compound	functional	first-step weight loss due to O2 release [%]
cubic double perovskite Ba2BiO6Y	r²SCAN+rVV10	2.4